First-principles data

Compound & Space group & Functional & Remark & Result \\
\hline
V3(PO4)2 & C2/m & r2SCAN+U & - & total magnetic moment per formula unit 0.00 μB \\
TiNF & I41md & r2SCAN+D4 & - & total magnetic moment 0.00 μB/formula unit \\
Mn3Ru4Ga intermetallic & Pmmm & r²SCAN & - & magnetic moment 3.43 μB per formula unit \\
sodium magnesium iron oxide (Na2Mg3Fe5O10) & P-1 & r2SCAN+U+rVV10 & - & total magnetic moment per formula unit 0.00 μB \\
molybdenum tin selenide (MoSn2Se6) & C2/m & HSE & another spin order may be lower & magnetic moment 2.00 μB/formula unit \\
low carnegieite (NaAlSiO4) & - & r2SCAN+rVV10 & - & magnetic moment 0.00 μB per formula unit \\
Bi2O2BrCl3 & Cm & r2SCAN+rVV10 & - & net moment 0.00 μB/formula unit \\
sodium potassium nickel fluoride (NaKNiF4) & I4mm & HSE03 & another spin order may be lower & magnetic moment 2.00 μB/formula unit \\
ThMnSiC & P4/nmm & r²SCAN & - & total spin moment 0.00 μB per formula unit \\
iridium manganese telluride (IrMnTe4) & P2/m & r2SCAN+SOC & other calculations of this phase find no net moment & magnetic moment 3.08 μB/formula unit \\
K2CuAsS4 & I-4 & HSE & - & net moment 0.00 μB/formula unit \\
indium thorium nitride (In2ThN2) & P3m1 & r²SCAN & - & total magnetic moment 0.00 μB per formula unit \\
Fr2MoOF5 & I4mm & r2SCAN+U & - & net magnetic moment 1.00 μB per formula unit \\
CoFBr & P21/m & r²SCAN & another spin order may be lower & total magnetic moment per formula unit 3.0 μB \\
copper titanium selenide (CuTi2Se4) & C2/m & r2SCAN+rVV10 & the magnetic order is undecided & total spin moment 0.74 μB per formula unit \\
thallium selenide (Tl2Se) & P31m & r2SCAN+rVV10 & - & magnetic moment 0.00 μB/formula unit \\
Pd2Fe3 intermetallic & I4/mmm & GGA-PBE & - & total spin moment 8.8 μB/formula unit \\
ScPtGa intermetallic & Pnma & r²SCAN & - & magnetic moment 0.00 μB/formula unit \\
AuBe & Pm-3m & GGA-PBE & - & net magnetic moment 0.00 μB/formula unit \\
manganese chromium aluminum sulfide (Mn2Cr3AlS8) & R-3m & HSE & other calculations of this phase find no net moment & magnetic moment 1.00 μB/formula unit \\
Ba2LaCuZrO7 & I4mm & r²SCAN & - & total spin moment 0.00 μB/formula unit \\
Heusler ZrCo2Sn & - & LDA (VWN) & doubtful: the smearing may have much effect on the result & net magnetic moment 1.67 μB per formula unit \\
CoNi4In intermetallic & F-43m & r²SCAN & - & total magnetic moment per formula unit 3.2 μB \\
AgSb4Te4F30 & I-4 & r2SCAN+rVV10 & the magnetic order is undecided & total magnetic moment per formula unit 1.00 μB \\
Zr2Mo3Ir intermetallic & P63/mmc & r²SCAN & - & net magnetic moment 0.00 μB per formula unit \\
FeCoAl2 intermetallic & P4/mmm & r²SCAN & - & magnetic moment 0.83 μB per formula unit \\
NiVO3 & P-1 & r2SCAN+U & - & total magnetic moment per formula unit 0.00 μB \\
CrTi(BO3)2 & R-3 & r2SCAN+U & - & net moment per formula unit 0.00 μB \\
CrVO3(OH) & P21 & r2SCAN+U+rVV10 & - & total magnetic moment 4.00 μB per formula unit \\
lithium hafnium tantalum oxide (Li2HfTaO4) & I-4m2 & r²SCAN & - & net moment 0.00 μB/formula unit \\
Ti2Co7 intermetallic & Fmmm & r2SCAN+rVV10 & doubtful & total magnetic moment 9.49 μB per formula unit \\
tantalum tungsten arsenide (TaWAs2) & P-6m2 & r2SCAN+rVV10 & - & total spin moment 0.00 μB/formula unit \\